First-principles data

- olivine MgMnSiO4, T = 600 K: r2SCAN+U cubic-to-harmonic force ratio in percent at classical thermal displacements 20, percent of heat-carrying phonon scattering due to four-phonon processes 12, coherences' conductivity κ_C as a percentage of total lattice thermal conductivity 21
- BaZrSi3O9 [P-6c2], at 600 K: r2SCAN cubic-to-harmonic force ratio in percent at classical thermal displacements 19, percent of heat-carrying phonon scattering due to four-phonon processes 15, coherences' conductivity κ_C as a percentage of total lattice thermal conductivity 36
- AgNiF6 [P21/c], at 600 K: r2SCAN+U cubic-to-harmonic force ratio in percent at classical thermal displacements 29, percent of heat-carrying phonon scattering due to four-phonon processes 14, coherences' conductivity κ_C as a percentage of total lattice thermal conductivity 18
- Hf3TiO8 [P-1, no. 2], T = 300 K: r2SCAN cubic-to-harmonic force ratio in percent at classical thermal displacements 12, percent of heat-carrying phonon scattering due to four-phonon processes 9, coherences' conductivity κ_C as a percentage of total lattice thermal conductivity 14
- MgMnTi2O6 [R3, no. 146], T = 300 K: r2SCAN+U cubic-to-harmonic force ratio in percent at classical thermal displacements 14, percent of heat-carrying phonon scattering due to four-phonon processes 5, coherences' conductivity κ_C as a percentage of total lattice thermal conductivity 6
- Na2SnO3 [C2/c, no. 15], T = 300 K: r2SCAN cubic-to-harmonic force ratio in percent at classical thermal displacements 17, percent of heat-carrying phonon scattering due to four-phonon processes 11, coherences' conductivity κ_C as a percentage of total lattice thermal conductivity 8
- Li2BaBe4O6 [P4/ncc, no. 130], T = 600 K: r2SCAN cubic-to-harmonic force ratio in percent at classical thermal displacements 19, percent of heat-carrying phonon scattering due to four-phonon processes 13, coherences' conductivity κ_C as a percentage of total lattice thermal conductivity 47
- Cu2ZnTiS4 [I-42m], at 300 K: r2SCAN cubic-to-harmonic force ratio in percent at classical thermal displacements 23, percent of heat-carrying phonon scattering due to four-phonon processes 22, coherences' conductivity κ_C as a percentage of total lattice thermal conductivity 2
- Sr4Cu2O7 [P2_1/c, no. 14], T = 300 K: r2SCAN cubic-to-harmonic force ratio in percent at classical thermal displacements 17, percent of heat-carrying phonon scattering due to four-phonon processes 6, coherences' conductivity κ_C as a percentage of total lattice thermal conductivity 10
- NaHoGeO4 [Pnma, no. 62], T = 300 K: r2SCAN cubic-to-harmonic force ratio in percent at classical thermal displacements 16, percent of heat-carrying phonon scattering due to four-phonon processes 5, coherences' conductivity κ_C as a percentage of total lattice thermal conductivity 6
- AgS2O7 [P-1, no. 2], T = 300 K: r2SCAN cubic-to-harmonic force ratio in percent at classical thermal displacements 14
- MgB4 [Pnma, no. 62], T = 600 K: r2SCAN cubic-to-harmonic force ratio in percent at classical thermal displacements 18, percent of heat-carrying phonon scattering due to four-phonon processes 15, coherences' conductivity κ_C as a percentage of total lattice thermal conductivity 14
- Zn2Te3O8 [C2/c], at 300 K: r2SCAN cubic-to-harmonic force ratio in percent at classical thermal displacements 15, percent of heat-carrying phonon scattering due to four-phonon processes 15, coherences' conductivity κ_C as a percentage of total lattice thermal conductivity 24
- Rb2NaRhCl6 [P-3m1, no. 164], T = 300 K: r2SCAN+rVV10 cubic-to-harmonic force ratio in percent at classical thermal displacements 23, percent of heat-carrying phonon scattering due to four-phonon processes 16, coherences' conductivity κ_C as a percentage of total lattice thermal conductivity 17
- Y3O3Se [R-3, no. 148], T = 600 K: r2SCAN cubic-to-harmonic force ratio in percent at classical thermal displacements 21, percent of heat-carrying phonon scattering due to four-phonon processes 5, coherences' conductivity κ_C as a percentage of total lattice thermal conductivity 8
- GeSi2As3 [C2/m, no. 12], T = 300 K: r2SCAN+rVV10 cubic-to-harmonic force ratio in percent at classical thermal displacements 14, percent of heat-carrying phonon scattering due to four-phonon processes 6, coherences' conductivity κ_C as a percentage of total lattice thermal conductivity 0.00